CdIn2SnAs4 (I-42m, tetragonal); r2SCAN+rVV10; linear thermal expansion coefficient α_a at 300 K: 5.0 ppm/K; thermal expansion coefficient along the b axis at 300 K: 5.0 ppm/K; linear thermal expansion coefficient along the c axis at 300 K: 4.8 ppm/K